Computed values

Gd2W2O9 [Pbcn] by r2SCAN meta-GGA => nearest neighbours (W–O) 1.75 Å, nearest neighbours (Gd–O) 2.22 Å
Ni5GaAl2 [Cmmm] by r2SCAN meta-GGA => volume 11.4 Å³ per atom
Ba2Sr2Bi2S [I4/mmm] by PET-OMat-S (machine-learned potential) => volume 41.1 Å³ per atom
CaTbCuSe3 [Cmcm] by r2SCAN meta-GGA => energy of formation -1.74 eV per atom